Simulation summary

Sc4InAl (P-6m2), +1.5% shear strain between [0001] and [1-100] by r²SCAN => lowest zone-center optical phonon frequency (negative if imaginary) 80.71 cm-1
YZr₂Ni₂ (I4/mmm) by PBEsol => lowest zone-center optical phonon frequency (negative if imaginary) 108.0 cm-1
Nb₅Ni (P4/mmm) by r²SCAN => lowest zone-center optical phonon frequency (negative if imaginary) 61.49 cm-1
Sr₂ScNbO₆ (R3̄) by r²SCAN => lowest zone-center optical phonon frequency (negative if imaginary) -31.52 cm-1
CdGa₂S₃Se (P1) by r²SCAN => lowest zone-center optical phonon frequency (negative if imaginary) 73.91 cm-1, mean electronic dielectric constant ε_∞ 5.646, n_avg (long-wavelength limit, mean over directions) 2.376
MgAl (P4/mmm) by HSE06 => lowest zone-center optical phonon frequency (negative if imaginary) 208.5 cm-1
Pb₄SSe₂Te (C2/m) by PET-OMAD-S (machine-learned potential) => lowest zone-center optical phonon frequency (negative if imaginary) 35.06 cm-1
Zr₂InN MAX phase, +2% biaxial strain in the (11-20) plane, other dimensions held by r²SCAN => lowest zone-center optical phonon frequency (negative if imaginary) 59.85 cm-1
Bi₂Sb₄O₈S (P1̄) by PBEsol => lowest zone-center optical phonon frequency (negative if imaginary) 58.16 cm-1
TiSn2S5Se (P3m1) by r²SCAN+D3(BJ) => lowest zone-center optical phonon frequency (negative if imaginary) 22.85 cm-1
Al₂PSb (R3m), +2.25% uniaxial strain along [0001] by MACE-MPA-0 (machine-learned potential) => lowest zone-center optical phonon frequency (negative if imaginary) 48.41 cm-1
Zn₂SnSiN₄ (I4̄), +1% biaxial strain in the (001) plane by r²SCAN => lowest zone-center optical phonon frequency (negative if imaginary) 162.3 cm-1, mean electronic dielectric constant ε_∞ 5.721, n_avg (long-wavelength limit, mean over directions) 2.392